Within PBEsol, Rb2CuPo2 (Ibam) is found to have a volume of the conventional unit cell (20 atoms) of 774.7 Å³.
NaAuC2 (P4/mmm) was studied in PBEsol+D3, where its unit cell volume (4 atoms) equals 69.72 Å³.
Pt5AlP (P4/mmm) was studied in LDA, where its cell volume (7 atoms) equals 101.3 Å³.
Ga3Sc2In2N7 (I4/mmm) was studied in r2SCAN, where its conventional cell volume (Z = 2) equals 310.5 Å³ and its volume per atom equals 11.09 Å³.